Q: What does r2SCAN+SOC give for intermetallic MgTi2Zn (space group P4mm)?
A: The calculated energy band gap is 0.0 eV.

Q: What does r2SCAN+rVV10 give for sodium gallium selenide (Na3GaSe3) (space group P21/c)?
A: The pressure derivative of the band gap is 112 meV/GPa, the calculated dE_g/d ln V is -2.79 eV, the calculated derivative of the smallest direct gap with respect to ln V is -2.44 eV and the modulus of hydrostatic compression is 25.0 GPa.

Q: What does DFT-r2SCAN give for indium aluminum sulfide (InAlS2) (space group Ima2)?
A: The V/N is 24 Å³ per atom.

Task: estimate the DFT-HSE06 result for the (11-20) surface of indium gallium phosphide (InGa4P5) (space group R3m) (3.9 Å film).
Answer: average nearest-neighbour interatomic distance 2.310 angstrom, vertical distance between the film's topmost and bottommost nuclei 2.722 angstrom and shortest interatomic distance 2.284 angstrom